* alpha-Bi₂Se₃, nanosheet, 3-layer: PBEsol+D3(BJ) cleaving energy 0.76 J m-2
* orthorhombic VOCl (#59), nanosheet, 2-layer: rev-vdW-DF2 cleaving energy 0.22 J m-2
* HfTe5 (Cmcm), sheet, 2 layers: r²SCAN+D3(BJ) (remark: doubtful: the k-mesh, or the interpolation on it, may be too coarse) cleaving energy 0.29 J m-2
* SnGe3I8 (R-3m), sheet, 2 layers: rVV10 cleaving energy 0.27 J m-2